Calculated properties

1. Fr2GeCl4 [I4/mmm, No. 139]: BLYP+SOC lowest zone-centre optic mode frequency (negative when imaginary) -140.4 cm⁻¹
2. RuYKH6 [F-43m, No. 216]: DFT-HSE06 lowest zone-centre optic mode frequency (negative when imaginary) 113.4 cm⁻¹
3. Mn2CoZn [P4mm], at 5 GPa: DFT-PBEsol (remark: doubtful) lowest zone-centre optic mode frequency (negative when imaginary) 173.3 cm⁻¹
4. MnRhCaSi2 [I-4m2, No. 119]: DFT-r2SCAN lowest zone-centre optic mode frequency (negative when imaginary) 176.3 cm⁻¹
5. CuAu-ordered InCuS2 [P-4m2, No. 115], under biaxial strain of -0.5% in the (001) plane: DFT-HSE06 lowest zone-centre optic mode frequency (negative when imaginary) 68.42 cm⁻¹
6. Ba2CaWO6 [C2/m], +2% uniaxial strain along [001], other dimensions held: DFT-PBEsol lowest zone-centre optic mode frequency (negative when imaginary) 40.12 cm⁻¹, orientationally averaged electronic relative permittivity εr,∞ 4.562, static refractive index n(0) averaged over directions 2.136
7. IrTiGe [P-6m2, No. 187]: SevenNet-0 (machine-learned potential) lowest zone-centre optic mode frequency (negative when imaginary) 61.77 cm⁻¹
8. NiRuCa2Ge2 [P-4m2, No. 115]: HISS lowest zone-centre optic mode frequency (negative when imaginary) 143.5 cm⁻¹